FeAu2CrS4 [P-3m1]
functional: r²SCAN
unit cell volume (Z = 1): 144.3 Å³
volume per atom: 18.04 Å³

Pt$_3$NiS$_8$ [#166]
functional: rev-vdW-DF2
unit cell volume (hexagonal axes, Z = 3): 691.8 Å³